Computed values

r²SCAN with independent particles and HSE06's gap, where absorption reaches 1 per μm predicts that niobium oxydibromide (NbOBr2) (space group P-1, No. 2) (gap: HSE06, wavelength: 589, thickness: 500) (remark: by direct transitions alone, 0.31 eV above the indirect gap) has a photon energy at which absorption reaches 1 per μm of 2.07 eV.

r²SCAN+rVV10 with independent particles and HSE06's gap, where absorption reaches 1 per μm gives Sn2Ge5Te2I10 (space group P-3m1) (gap: HSE06, wavelength: 589, thickness: 500) (remark: by direct transitions alone, 0.23 eV above the indirect gap) a photon energy at which absorption reaches 1 per μm of 0.93 eV.

r²SCAN+rVV10 with independent particles and G0W0's gap, where absorption reaches 1 per μm gives HfGeSb2Te6 (space group Cm, No. 8) (gap: G0W0, wavelength: 1064, thickness: 500) (remark: by direct transitions alone, 0.20 eV above the indirect gap) a photon energy at which absorption reaches 1 per μm of 0.96 eV.

r²SCAN+rVV10 with independent particles and HSE06's gap, where absorption reaches 1 per μm gives Zn3Mo4S8Cl6 (space group P312, No. 149) a photon energy at which absorption reaches 1 per μm of 2.28 eV.

r²SCAN+rVV10 with independent particles and HSE06's gap, where absorption reaches 1 per μm gives Cs2Li2HfTe4 (space group C222, No. 21) (gap: HSE06, wavelength: 589, thickness: 500) (remark: by direct transitions alone, 0.59 eV above the indirect gap) a photon energy at which absorption reaches 1 per μm of 3.09 eV.

r²SCAN+rVV10 with independent particles and r²SCAN+rVV10's gap, where absorption reaches 1 per μm gives SnSe2 (space group P42/nmc) (remark: by direct transitions alone, 0.17 eV above the indirect gap) a photon energy at which absorption reaches 1 per μm of 0.79 eV.

r²SCAN+rVV10 with independent particles and HSE06's gap, where absorption reaches 1 per μm gives chlorine monofluoride (ClF) (space group P21/c, No. 14) (remark: 0.62 eV above the gap) a photon energy at which absorption reaches 1 per μm of 4.43 eV.

an independent-particle absorption spectrum (r²SCAN+D4, shifted to HSE06's gap) predicts that NbSeBr3 (space group P63/m, No. 176) (remark: by direct transitions alone, 0.05 eV above the indirect gap) has a photon energy at which absorption reaches 1 per μm of 1.53 eV.

r²SCAN+rVV10 with independent particles and HSE06's gap, where absorption reaches 1 per μm predicts that caesium tetrachlorogallate (CsGaCl4) (space group I41/a, No. 88) (gap: HSE06, wavelength: 589, thickness: 500) (remark: by direct transitions alone, 0.14 eV above the indirect gap) has a photon energy at which absorption reaches 1 per μm of 6.16 eV.

an independent-particle absorption spectrum (r²SCAN, shifted to HSE06's gap) gives CuSnSbSe3 (space group Pmn21, No. 31) (remark: 0.50 eV above the gap) a photon energy at which absorption reaches 1 per μm of 1.41 eV.

r²SCAN with independent particles and HSE06's gap, where absorption reaches 1 per μm predicts that InNbO3 (space group I41md, No. 109) (remark: by direct transitions alone, 0.55 eV above the indirect gap) has a photon energy at which absorption reaches 1 per μm of 0.99 eV.

r²SCAN with independent particles and HSE06's gap, where absorption reaches 1 per μm gives Mg2Au3PaO6 (space group C2/m, No. 12) (gap: HSE06, wavelength: 589, thickness: 500) a photon energy at which absorption reaches 1 per μm of 2.99 eV.

r²SCAN+rVV10 with independent particles and r²SCAN+rVV10's gap, where absorption reaches 1 per μm gives InAlSe2 (space group R3m) (remark: by direct transitions alone, 0.48 eV above the indirect gap) a photon energy at which absorption reaches 1 per μm of 1.90 eV.

PBE with independent particles and HSE06's gap, where absorption reaches 1 per μm gives Ca2HgBr6 (space group P-31m, No. 162) (gap: HSE06, wavelength: 589, thickness: 500) a photon energy at which absorption reaches 1 per μm of 2.77 eV.

r²SCAN+rVV10 with independent particles and HSE06's gap, where absorption reaches 1 per μm predicts that HgCd2Br6 (space group P-31m, No. 162) (remark: by direct transitions alone, 0.40 eV above the indirect gap) has a photon energy at which absorption reaches 1 per μm of 3.54 eV.

r²SCAN with independent particles and HSE06's gap, where absorption reaches 1 per μm gives ordered Mg0.5Cd0.5O (space group Fd-3m, No. 227) (gap: HSE06, wavelength: 589, thickness: 500) a photon energy at which absorption reaches 1 per μm of 3.52 eV.